{"compound": "Pd3In", "space_group": "Pm-3m", "method": "DFT-r2SCAN", "zz component of the In electric-field-gradient tensor in its principal axis system [×10²¹ V/m²]": 0.00}
{"compound": "gallogermanate iodide sodalite (Na4Ga3Ge3O12I)", "method": "DFT-r2SCAN", "zz component of the Na electric-field-gradient tensor in its principal axis system [×10²¹ V/m²]": 0.53, "ηQ(Na)": 0.00, "magnitude of CQ(Na) [MHz]": 1.34, "highest nuclear quadrupole resonance frequency of sodium [MHz]": 0.668, "zz component of the Ga electric-field-gradient tensor in its principal axis system [×10²¹ V/m²]": -0.10, "ηQ(Ga)": 0.00}
{"compound": "Na3Pa3UN8", "space_group": "R-3m", "method": "DFT-r2SCAN", "zz component of the U electric-field-gradient tensor in its principal axis system [×10²¹ V/m²]": 93.3, "ηQ(U)": 0.00}
{"compound": "Cs2Zn3SnAs4", "space_group": "C222", "method": "r2SCAN+rVV10", "zz component of the Cs electric-field-gradient tensor in its principal axis system [×10²¹ V/m²]": -3.67, "ηQ(Cs)": 0.03, "magnitude of CQ(Cs) [MHz]": 0.305, "highest nuclear quadrupole resonance frequency of cesium [MHz]": 0.065, "zz component of the Sn electric-field-gradient tensor in its principal axis system [×10²¹ V/m²]": -2.30, "ηQ(Sn)": 0.00}
{"compound": "monoclinic AgHg4F10", "space_group": "C2/m", "method": "DFT-r2SCAN", "zz component of the Ag electric-field-gradient tensor in its principal axis system [×10²¹ V/m²]": 17.3, "ηQ(Ag)": 0.37}
{"compound": "tetragonal Y2Pd5Ge2", "space_group": "P4/mmm", "method": "DFT-r2SCAN", "zz component of the Ge electric-field-gradient tensor in its principal axis system [×10²¹ V/m²]": 5.91, "ηQ(Ge)": 0.00, "magnitude of CQ(Ge) [MHz]": 28.0, "highest nuclear quadrupole resonance frequency of germanium [MHz]": 4.67}
{"compound": "tetragonal V4Fe5Zn", "space_group": "P4/mmm", "method": "DFT-r2SCAN", "zz component of the Zn electric-field-gradient tensor in its principal axis system [×10²¹ V/m²]": -1.45, "ηQ(Zn)": 0.00, "magnitude of CQ(Zn) [MHz]": 4.27, "highest nuclear quadrupole resonance frequency of zinc [MHz]": 1.28}
{"compound": "tetragonal EuYbH2Br2", "space_group": "P4mm", "method": "DFT-r2SCAN", "zz component of the Eu electric-field-gradient tensor in its principal axis system [×10²¹ V/m²]": 5.55, "ηQ(Eu)": 0.00, "magnitude of CQ(Eu) [MHz]": 121, "highest nuclear quadrupole resonance frequency of europium [MHz]": 36.3, "zz component of the H electric-field-gradient tensor in its principal axis system [×10²¹ V/m²]": 0.023, "ηQ(H)": 0.82}
{"compound": "MgHf2ZrN", "space_group": "P4/mmm", "method": "DFT-r2SCAN", "zz component of the Mg electric-field-gradient tensor in its principal axis system [×10²¹ V/m²]": 0.20, "ηQ(Mg)": 0.00, "magnitude of CQ(Mg) [MHz]": 0.971, "highest nuclear quadrupole resonance frequency of magnesium [MHz]": 0.291, "zz component of the Hf electric-field-gradient tensor in its principal axis system [×10²¹ V/m²]": -38.6, "ηQ(Hf)": 0.12}
{"compound": "YVB4", "space_group": "Pbam", "method": "DFT-r2SCAN", "zz component of the Y electric-field-gradient tensor in its principal axis system [×10²¹ V/m²]": -3.35, "ηQ(Y)": 0.82, "zz component of the V electric-field-gradient tensor in its principal axis system [×10²¹ V/m²]": 5.54, "ηQ(V)": 0.89, "magnitude of CQ(V) [MHz]": 6.96, "highest nuclear quadrupole resonance frequency of vanadium [MHz]": 1.36}
{"compound": "monoclinic Ti4Cr2Ga3C3", "space_group": "C2/c", "method": "DFT-r2SCAN", "zz component of the Cr electric-field-gradient tensor in its principal axis system [×10²¹ V/m²]": 0.67, "ηQ(Cr)": 0.26, "magnitude of CQ(Cr) [MHz]": 2.42, "highest nuclear quadrupole resonance frequency of chromium [MHz]": 1.22}
{"compound": "orthorhombic NiRuPt2", "space_group": "Pmmm", "method": "DFT-r2SCAN", "zz component of the Ru electric-field-gradient tensor in its principal axis system [×10²¹ V/m²]": 1.93}
{"compound": "orthorhombic Ag(O2)F", "space_group": "C2221", "method": "DFT-r2SCAN", "zz component of the Ag electric-field-gradient tensor in its principal axis system [×10²¹ V/m²]": 8.47, "ηQ(Ag)": 0.81, "zz component of the O electric-field-gradient tensor in its principal axis system [×10²¹ V/m²]": 16.4, "ηQ(O)": 0.24, "magnitude of CQ(O) [MHz]": 10.2, "highest nuclear quadrupole resonance frequency of oxygen [MHz]": 3.01}
{"compound": "Hf7Bi", "space_group": "I4/mmm", "method": "DFT-r2SCAN", "zz component of the Bi electric-field-gradient tensor in its principal axis system [×10²¹ V/m²]": 6.02, "ηQ(Bi)": 0.00, "magnitude of CQ(Bi) [MHz]": 61.4, "highest nuclear quadrupole resonance frequency of bismuth [MHz]": 10.2}
{"compound": "orthorhombic PbO", "space_group": "Aem2", "method": "r2SCAN+rVV10", "zz component of the Pb electric-field-gradient tensor in its principal axis system [×10²¹ V/m²]": -45.1, "ηQ(Pb)": 0.18, "zz component of the O electric-field-gradient tensor in its principal axis system [×10²¹ V/m²]": 2.15, "ηQ(O)": 0.16, "magnitude of CQ(O) [MHz]": 1.33, "highest nuclear quadrupole resonance frequency of oxygen [MHz]": 0.398}
{"compound": "ScZnIn", "space_group": "Imm2", "method": "DFT-r2SCAN", "zz component of the Zn electric-field-gradient tensor in its principal axis system [×10²¹ V/m²]": 2.22, "ηQ(Zn)": 0.12, "magnitude of CQ(Zn) [MHz]": 6.54, "highest nuclear quadrupole resonance frequency of zinc [MHz]": 1.96, "zz component of the In electric-field-gradient tensor in its principal axis system [×10²¹ V/m²]": 11.7, "ηQ(In)": 0.05}
{"compound": "Sc3CrFe8", "space_group": "R3m", "method": "DFT-r2SCAN", "zz component of the Cr electric-field-gradient tensor in its principal axis system [×10²¹ V/m²]": 0.26, "ηQ(Cr)": 0.00, "magnitude of CQ(Cr) [MHz]": 0.959, "highest nuclear quadrupole resonance frequency of chromium [MHz]": 0.479}
{"compound": "triclinic FeIBr", "space_group": "P-1", "method": "r2SCAN+U+rVV10", "zz component of the Fe electric-field-gradient tensor in its principal axis system [×10²¹ V/m²]": 18.7, "ηQ(Fe)": 0.32, "zz component of the I electric-field-gradient tensor in its principal axis system [×10²¹ V/m²]": -28.2, "ηQ(I)": 0.10, "magnitude of CQ(I) [MHz]": 469, "highest nuclear quadrupole resonance frequency of iodine [MHz]": 140}
{"compound": "orthorhombic Sc3NiN", "space_group": "Cmcm", "method": "DFT-r2SCAN", "zz component of the Ni electric-field-gradient tensor in its principal axis system [×10²¹ V/m²]": 1.78, "ηQ(Ni)": 0.06, "magnitude of CQ(Ni) [MHz]": 6.96, "highest nuclear quadrupole resonance frequency of nickel [MHz]": 3.48, "zz component of the N electric-field-gradient tensor in its principal axis system [×10²¹ V/m²]": -0.42, "ηQ(N)": 0.40}
{"compound": "tetragonal La2IrPd3As4", "space_group": "P-4m2", "method": "DFT-r2SCAN", "zz component of the La electric-field-gradient tensor in its principal axis system [×10²¹ V/m²]": 2.47, "ηQ(La)": 0.69, "magnitude of CQ(La) [MHz]": 12.3, "highest nuclear quadrupole resonance frequency of lanthanum [MHz]": 2.51}
{"compound": "tetragonal Mn2FeNiN", "space_group": "P4/mmm", "method": "DFT-r2SCAN", "zz component of the Mn electric-field-gradient tensor in its principal axis system [×10²¹ V/m²]": -5.42, "ηQ(Mn)": 0.26, "magnitude of CQ(Mn) [MHz]": 43.3, "highest nuclear quadrupole resonance frequency of manganese [MHz]": 12.8, "zz component of the Fe electric-field-gradient tensor in its principal axis system [×10²¹ V/m²]": -7.78, "ηQ(Fe)": 0.00}
{"compound": "orthorhombic C3H7CdCl2NO2", "space_group": "Pna21", "method": "r2SCAN+rVV10", "zz component of the N electric-field-gradient tensor in its principal axis system [×10²¹ V/m²]": 1.73, "ηQ(N)": 0.81, "magnitude of CQ(N) [MHz]": 0.853, "highest nuclear quadrupole resonance frequency of nitrogen [MHz]": 0.811, "zz component of the Cd electric-field-gradient tensor in its principal axis system [×10²¹ V/m²]": 3.74, "ηQ(Cd)": 0.70}
{"compound": "orthorhombic Bi2CdNpO8", "space_group": "Cmmm", "method": "DFT-r2SCAN", "zz component of the Bi electric-field-gradient tensor in its principal axis system [×10²¹ V/m²]": -20.4, "ηQ(Bi)": 0.01, "magnitude of CQ(Bi) [MHz]": 208, "highest nuclear quadrupole resonance frequency of bismuth [MHz]": 34.7, "zz component of the Cd electric-field-gradient tensor in its principal axis system [×10²¹ V/m²]": -12.1, "ηQ(Cd)": 0.80}
{"compound": "triclinic Sr2ScWO6", "space_group": "P-1", "method": "r2SCAN+U", "zz component of the Sr electric-field-gradient tensor in its principal axis system [×10²¹ V/m²]": -2.38, "ηQ(Sr)": 0.29, "magnitude of CQ(Sr) [MHz]": 17.6, "highest nuclear quadrupole resonance frequency of strontium [MHz]": 2.91, "zz component of the Sc electric-field-gradient tensor in its principal axis system [×10²¹ V/m²]": 1.74, "ηQ(Sc)": 0.44}